Calculated properties

Within r2SCAN, Ni2CoTe2 (Ibam) is found to have an unscreened Drude ħω_p of 3.36 eV, a smallest principal value of unscreened ħω_p of 2.91 eV, a lowest plasmon frequency of 18.46 eV, a quasi-static Q_LSPR (−ε1/ε2) at 633 nm of 0.26, a solar absorptivity of the opaque material of 41 % and a T_lum (film thickness 10 nm) of 26 %. Within r2SCAN, Zr4Ni3Ir (#25) is found to have an unscreened Drude ħω_p of 3.44 eV, a smallest principal value of unscreened ħω_p of 3.06 eV, a lowest plasmon frequency of 15.47 eV, a quasi-static Q_LSPR (−ε1/ε2) at 633 nm of 0.03, a solar absorptivity of the opaque material of 41 % and a T_lum (film thickness 10 nm) of 22 %.